| Compound | Space group | Functional | Result |
|---|---|---|---|
| BiIn2Se4 | I4/m, No. 87 | r2SCAN+rVV10 | field gradient Vzz (Bi) -80.3 ×10²¹ V/m²; field gradient's asymmetry (Bi) 0.00; quadrupole coupling size (Bi) 819 MHz; highest NQR line (Bi) 137 MHz; field gradient Vzz (In) -4.96 ×10²¹ V/m²; field gradient's asymmetry (In) 0.01 |
| CsK2V3F12 | P-1, No. 2 | r2SCAN+U | field gradient Vzz (Cs) 10.3 ×10²¹ V/m²; field gradient's asymmetry (Cs) 0.84; quadrupole coupling size (Cs) 0.854 MHz; highest NQR line (Cs) 0.169 MHz; field gradient Vzz (K) -0.86 ×10²¹ V/m²; field gradient's asymmetry (K) 0.61 |
| RhPdZnIn | Pmmm | r2SCAN | field gradient Vzz (Zn) 2.45 ×10²¹ V/m²; field gradient's asymmetry (Zn) 0.56; quadrupole coupling size (Zn) 7.22 MHz; highest NQR line (Zn) 2.05 MHz; field gradient Vzz (In) 5.80 ×10²¹ V/m²; field gradient's asymmetry (In) 0.06 |
| SrSn | Cmcm, No. 63 | r2SCAN | field gradient Vzz (Sn) -18.0 ×10²¹ V/m²; field gradient's asymmetry (Sn) 0.61 |
| BiMnSe3 | P21/m | r2SCAN+rVV10 | field gradient Vzz (Bi) 5.04 ×10²¹ V/m²; field gradient's asymmetry (Bi) 0.73; quadrupole coupling size (Bi) 51.4 MHz; highest NQR line (Bi) 8.19 MHz; field gradient Vzz (Mn) 0.95 ×10²¹ V/m²; field gradient's asymmetry (Mn) 0.97 |
| Ba3In2Se6 | C2/c, No. 15 | r2SCAN+rVV10 | field gradient Vzz (In) 11.6 ×10²¹ V/m²; field gradient's asymmetry (In) 0.63; quadrupole coupling size (In) 217 MHz; highest NQR line (In) 34.9 MHz |
| Sc2Ga2Sn | P4/mbm | r2SCAN | field gradient Vzz (Sc) -2.89 ×10²¹ V/m²; field gradient's asymmetry (Sc) 0.93; quadrupole coupling size (Sc) 15.4 MHz; highest NQR line (Sc) 2.99 MHz; field gradient Vzz (Ga) -6.84 ×10²¹ V/m²; field gradient's asymmetry (Ga) 0.79 |
| ZrTiTe4 | P2/m, No. 10 | r2SCAN+rVV10 | field gradient Vzz (Zr) -4.65 ×10²¹ V/m²; field gradient's asymmetry (Zr) 0.03; quadrupole coupling size (Zr) 19.8 MHz; highest NQR line (Zr) 5.93 MHz; field gradient Vzz (Ti) -2.43 ×10²¹ V/m²; field gradient's asymmetry (Ti) 0.00 |